| Compound | Symmetry | Case | Method | Sommerfeld parameter γ [mJ/(mol K²)] |
|---|---|---|---|---|
| V2CS | R-3m | - | PBEsol+DMFT | 6.236 |
| WV3S6Te2 | P3m1 | - | PBEsol+DMFT | 54.01 |
| BaCoAuP | P4/nmm | (100) face, 5.7 Å film | PBEsol+DMFT | 11.756 |
| CoRh2Pd2 | I4/mmm | - | PBEsol+DMFT | 53.25 |